Calculated properties

According to r²SCAN+rVV10 with HSE06 band edges, F_S in Ba3Sb2S7 (space group C2/c, No. 15) (8f (0.25, 0.1, 0.63), growth conditions giving the lowest defect formation energy) (remark: further charges may be stable) has a formation energy (EF = Eg/2) of 1.11 eV.
At the r²SCAN+rVV10 with HSE06 band edges level, Mg on Cu's site in Cu3Ga3Te4Se2 (space group C2) (site 4c at 0.04 0 0.29, in the growth that favours it most) shows a formation energy (EF = Eg/2) of 0.79 eV.
At the r²SCAN+rVV10 with HSE06 band edges level, Cl_O in PdGeO4 (space group C2/m, No. 12) (4i site at (0.11, 0, 0.38), in equilibrium with the host's decomposition products) (remark: further charges may be stable) shows a formation energy (EF = Eg/2) of 1.88 eV.
At the r²SCAN with HSE06 band edges level, O_i in Ca3MgO4 (space group Cmmm, No. 65) (growth conditions giving the lowest defect formation energy) (remark: further charges may be stable) shows a formation energy (EF = Eg/2) of 1.65 eV.
At the r²SCAN with HSE06 band edges level, Vac_Sc in Sc4In2O9 (space group P-3c1, No. 165) (4d site at (1/3, 2/3, 0.31), at the chemical potential limit minimizing the defect formation energy) shows a formation energy (EF = Eg/2) of 2.31 eV.
At the r²SCAN with HSE06 band edges level, Fe_Ta in SrGaTaO5 (space group C2/c, No. 15) (growth conditions giving the lowest defect formation energy) shows a formation energy (EF = Eg/2) of 1.33 eV.
At the r²SCAN with HSE06 band edges level, O vacancy in SrSc2(SeO3)4 (space group P-1) (site 2i at 0.15 0.65 0.9, in the growth that favours it most) (remark: further charges may be stable) shows a formation energy (EF = Eg/2) of 1.93 eV.
According to r²SCAN+rVV10 with HSE06 band edges, O_Bi in SrMg2Bi2 (space group P-3m1, No. 164) (growth conditions giving the lowest defect formation energy) has a formation energy (EF = Eg/2) of 2.75 eV.
According to r²SCAN with HSE06 band edges, Vac_Se in Cu2CdSnSe2S2 (space group C2, No. 5) (growth conditions giving the lowest defect formation energy) (remark: further charges may be stable) has a formation energy (EF = Eg/2) of 1.07 eV.
According to r²SCAN with HSE06 band edges, Co_Sn in Mg6SnO8 (space group Fm-3m, No. 225) (growth conditions giving the lowest defect formation energy) (remark: The perfect crystal gains by a distortion that a defect or a carrier set off in another calculation, so it is probably unstable at 0 K, and these numbers are for the undistorted form; Its formation energy is below zero at every Fermi level, so either the crystal takes up this defect in bulk, or a competing phase that would limit it isn't listed) has a formation energy (EF = Eg/2) of -0.79 eV.
According to r²SCAN+rVV10 with HSE06 band edges, N_P in Ba2In5P5 (space group Pnma, No. 62) (4c position, (x, y, z) = (0.38, 0.25, 0.51), growth chemical potentials minimizing the defect's E_form) has a formation energy (EF = Eg/2) of 1.83 eV.
At the r²SCAN with HSE06 band edges level, Zn_i in bixbyite scandium oxide (growth conditions giving the lowest defect formation energy) (remark: further charges may be stable) shows a formation energy (EF = Eg/2) of 2.44 eV.